## trigonal ordered Ba0.5Sr0.5NiS3 (space group P-3m1), 2/2 SL
r2SCAN+rVV10 results
average volume per atom: 20.6 Å³ per atom

## orthorhombic Nb3Co3Ir2 (space group Pmmm), Mössbauer hyperfine parameters of 193Ir
r²SCAN results
δ(Ir) relative to metallic Ir: 1.62 mm/s

## Ru(0001) (P63/mmc) covered by Ta2Se(001) (P4/nmm)
r2SCAN+rVV10 results
work per unit area to separate the interface into two free surfaces: 1.58 J/m²
shortest interfacial contact distance: 2.44 Å
work function of Ta2Se minus that of Ru: -1.39 eV

## Co3GaGe2 (space group P6/mmm), (10-10) surface, ending in half a plane of CoGa over Ge
r²SCAN results
average surface stress (f_xx + f_yy)/2 (positive in tension): 0.8 N/m